compound; symmetry; system; method; remark; result
Bi2SSe2; R3m, rhombohedral; two-dimensional (2D) nanosheet, thickness of 3 layers; r2SCAN+rVV10; -; hole eff. mass (directional harmonic avg.) 6.075 mₑ
InAu2Gd; Fm-3m, cubic; (110)-oriented surface, d_slab = 7.3 Å; PBEsol; -; work function Φ 3.73 eV
AlInZr2; I-4m2, tetragonal; (100)-oriented surface, d_slab = 6.2 Å; r2SCAN; -; density of electronic states g(E) within roughly 0.2 eV on either side of the Fermi level 0.934 states/eV per atom
Zn3Mo; Pmm2, orthorhombic; cell parameters taken from MoPd3; HISS; -; "density of electronic states g(E) within roughly 0.2 eV on either side of the Fermi level 0.243 states/eV per atom; Fermi-surface average of vF 4.669 10⁵ m/s"
phenacite (Be2SiO4); -; -; r2SCAN; -; "vibrational free energy at 50 K 111 meV atom⁻¹; vibrational free energy at 100 K 111 meV atom⁻¹; vibrational free energy at 200 K 108 meV atom⁻¹; vibrational free energy at 298 K 101 meV atom⁻¹; vibrational free energy at 600 K 53 meV atom⁻¹; vibrational free energy at 1000 K -59 meV atom⁻¹"
B2 AlIr; Pm-3m, cubic; n-type conduction; HSE06 with spin–orbit coupling; -; "600 K Seebeck coefficient when doped to 1e+18 carriers per cubic centimeter -6 μV/K; 600 K Seebeck coefficient when doped to 1e+19 carriers per cubic centimeter -6 μV/K; 600 K Seebeck coefficient when doped to 1e+20 carriers per cubic centimeter -6 μV/K; 600 K Seebeck coefficient when doped to 1e+21 carriers per cubic centimeter -7 μV/K"
C8H5ClN4; P-1, triclinic; -; r2SCAN+rVV10; -; "electron DOS mass mde 5.9 mₑ; NC (300 K) 3.6e+20 cm^-3; energy separation between the two lowest conduction bands 0.03 eV; hole effective mass 2.3 mₑ; hole DOS effective mass 5.2 mₑ; effective density of states at the valence band edge at 300 K 3e+20 cm^-3"
AuPd3Fe2; P4/mmm, tetragonal; spin-paired calculation; PBEsol; doubtful; relative energy vs. the run started from ferromagnetic order 837.5 meV per Fe atom
Li2RbIBr2; P2_1/m, monoclinic; -; HSE06; -; "computed minimum direct band gap 5.36 eV; computed electronic band gap Eg with SOC included 5.15 eV; computed lowest direct energy gap with spin–orbit effects 5.15 eV"
MnCuTl2Br5; Cmc2_1, orthorhombic; -; r2SCAN+U+rVV10; -; "Mn quadrupolar coupling constant CQ (absolute value) 13.5 MHz; highest NQR transition frequency for Mn 3.63 MHz"
MoWScO6; P-31c, trigonal; -; r2SCAN+U; -; "r.m.s. amplitude of thermal vibration of O along the c-axis at T = 298 K 0.074 Å; O RMS displacement ⊥ c at 298 K 0.070 Å"
C7H9NO; Pc, monoclinic; -; r2SCAN+rVV10; -; "energy above the convex hull 125 meV atom⁻¹; E_coh 4.80 eV/atom; ρ_calc 1.35 g/cm^3"
RuLiBr4; I-4, tetragonal; -; SCAN+rVV10; doubtful: a missing or small moment may come from starting with too little spin, or none; magnetic moment per atom 0.17 μB/atom
Zn4Sr3Ge4; Immm, orthorhombic; -; r2SCAN; -; E_form -0.47 eV/atom
LiBO2; I-42d, tetragonal; oxygen interstitial (O(i)); r2SCAN with HSE06 band edges; -; "zero-phonon line (ZPL) for electron capture at q = -1 4.61 eV; structural relaxation energy after a defect of charge -1 captures an electron 3.38 eV"
MnCrB2; Amm2, orthorhombic; -; r2SCAN; -; "C44 210 GPa; C55 219 GPa; C66 255 GPa"